{"compound": "Ti4ZnSnC2", "space_group": "P-6m2", "method": "vdW-DF2", "unit cell volume [Å³]": 123.6, "number of formula units Z": 1}
{"compound": "beta-Li3Sb", "method": "optB88-vdW", "cell volume V [Å³]": 280.2, "number of formula units Z": 4, "volume per atom [Å³]": 17.51}